DFT results

Q: What does DFT-r2SCAN give for the GaO₁₀Ti₄Tl(110) surface (space group I4/m)?
A: The surface ionisation energy is 6.6 eV.

Q: What does DFT-HSE06 give for the BiO₂(110) surface (space group C2/c) (terminated by half a plane of Bi, with O beneath, from the bulk band edges)?
A: The surface ionisation energy is 6.3 eV.

Task: estimate the DFT-r2SCAN result for the La₂O₅Si(001) surface (space group C2/c) (La-terminated, with O beneath, from the bulk band edges).
Answer: surface ionisation energy 5.1 eV

Q: What does DFT-r2SCAN give for the (131) surface of Mg6SeS5 (space group C2/m) (ending in Mg6SeS5 over Mg6SeS5, from the bulk band edges)?
A: The surface ionisation energy is 5.5 eV.